Simulation summary

| crystal | functional | weighted hole mobility, the mobility times the density-of-states mass to the power 3/2 [cm²/(V s)] | hole mobility in the basal plane, where the crystal is tetragonal, trigonal or hexagonal [cm²/(V s)] |
|---|---|---|---|
| ilmenite-type KSbO3 | PBEsol, with HSE06's band energies | 56 | 1 |